Br/CN/OH-terminated Si(111) (1:1:1) by GGA-PBEsol -> energy change upon grafting -0.438 eV per site
CN on C-polar zinc-blende SiC(111) by LDA -> energy change upon grafting 0.692 eV per site, ionization potential 11.5 eV, electron affinity χ 10.2 eV